{"formula": "LuTl3", "sg": "Pm-3m", "xc": "DFT-PBE", "unit cell volume (Z = 1) [Å³]": 107.6}
{"formula": "BaAu2", "sg": "P6/mmm", "xc": "DFT-r2SCAN", "conventional cell volume (Z = 1) [Å³]": 85.00}
{"formula": "HfTiN", "sg": "Cmmm", "xc": "DFT-r2SCAN", "unit cell volume (Z = 4) [Å³]": 165.7}
{"formula": "Mg2CdZn2O5", "sg": "I-4m2", "xc": "DFT-r2SCAN", "unit cell volume [Å³]": 252.0, "number of formula units Z": 2, "volume per atom [Å³]": 12.60}